Calculated properties

ordered Ga0.75Al0.25As0.5Sb0.5 (#25), +0.8% equibiaxial strain in (100)
functional: PBEsol
lowest optical-branch frequency at the BZ center (negative for an imaginary mode): 49.49 cm^-1

RhAsTe (#29)
functional: r2SCAN
lowest optical-branch frequency at the BZ center (negative for an imaginary mode): 107.5 cm^-1
mean phonon thermal conductivity κph at a temperature of 300 K: 16.95 W m-1 K-1
directionally averaged lattice thermal conductivity at room temperature without isotope scattering: 17.70 W m-1 K-1

ordered In0.5Ga1.5NAs (#156)
functional: r2SCAN
lowest optical-branch frequency at the BZ center (negative for an imaginary mode): 34.76 cm^-1

Zr2ScN3 (#164)
functional: r2SCAN
lowest optical-branch frequency at the BZ center (negative for an imaginary mode): 146.0 cm^-1

InNaTe2 (#115)
functional: PET-MAD-S 1.6 (machine-learned potential)
lowest optical-branch frequency at the BZ center (negative for an imaginary mode): 39.08 cm^-1

ordered Rb0.5Cs0.5YS2 (#187)
functional: PBEsol+SOC
lowest optical-branch frequency at the BZ center (negative for an imaginary mode): 46.70 cm^-1

Pd3Ba2 (#71), using the Sr2Pd3 cell parameters
functional: PBEsol
lowest optical-branch frequency at the BZ center (negative for an imaginary mode): 69.09 cm^-1

Ga4ZrSc (#216)
functional: HSE06
lowest optical-branch frequency at the BZ center (negative for an imaginary mode): 71.70 cm^-1

lithium niobite (LiNbO2), -2% equibiaxial strain in (10-10)
functional: HSE06
lowest optical-branch frequency at the BZ center (negative for an imaginary mode): 76.55 cm^-1

ScO2 (C2/m), -1.5% uniaxial strain along [100]
functional: HSE06
lowest optical-branch frequency at the BZ center (negative for an imaginary mode): 199.5 cm^-1

Al2PtRh (#123)
functional: PBEsol
lowest optical-branch frequency at the BZ center (negative for an imaginary mode): 91.14 cm^-1

Zn6Au2CuNb3 (#65)
functional: HSE06
lowest optical-branch frequency at the BZ center (negative for an imaginary mode): 52.70 cm^-1

Hg3TeS2 (#5), using the Cd3TeS2 cell parameters
functional: PBEsol
lowest optical-branch frequency at the BZ center (negative for an imaginary mode): 24.83 cm^-1

In6Ni2CuPd3 (#148)
functional: r2SCAN
lowest optical-branch frequency at the BZ center (negative for an imaginary mode): 49.15 cm^-1

Ge5SSe2Te2 (R3m)
functional: PET-OMAD-S (machine-learned potential)
lowest optical-branch frequency at the BZ center (negative for an imaginary mode): 41.99 cm^-1

wolframite-type nickel molybdate, -2% equibiaxial strain in (001)
functional: PBEsol
remark: not the ground state
lowest optical-branch frequency at the BZ center (negative for an imaginary mode): 112.5 cm^-1

Li5PTe (#123)
functional: PBEsol
lowest optical-branch frequency at the BZ center (negative for an imaginary mode): 75.07 cm^-1
orientationally averaged electronic relative permittivity εr,∞: 6.769
polarization-averaged long-wavelength refractive index: 2.602
birefringence (ne − no): 0.048

fluorite-type purple plague
functional: HSE06
lowest optical-branch frequency at the BZ center (negative for an imaginary mode): 228.2 cm^-1

CdNb8 (#139)
functional: GFN1-xTB (tight binding)
lowest optical-branch frequency at the BZ center (negative for an imaginary mode): 55.16 cm^-1

YZn2Ga2 (I4/mmm)
functional: r2SCAN
lowest optical-branch frequency at the BZ center (negative for an imaginary mode): 76.71 cm^-1

Bi2Ba2O2S3 (#12), -2.25% (100) biaxial strain, out-of-plane dimension fixed
functional: PBEsol
lowest optical-branch frequency at the BZ center (negative for an imaginary mode): 54.01 cm^-1
orientationally averaged electronic relative permittivity εr,∞: 8.149
polarization-averaged long-wavelength refractive index: 2.855

ordered InP0.6As0.2Sb0.2 (#8), +1.5% equibiaxial strain in (001)
functional: PBEsol
lowest optical-branch frequency at the BZ center (negative for an imaginary mode): 41.67 cm^-1

In3Ir2Ag (P4/mmm)
functional: PBEsol
lowest optical-branch frequency at the BZ center (negative for an imaginary mode): 40.92 cm^-1

Ba3O2Se (#164)
functional: r2SCAN
lowest optical-branch frequency at the BZ center (negative for an imaginary mode): 43.42 cm^-1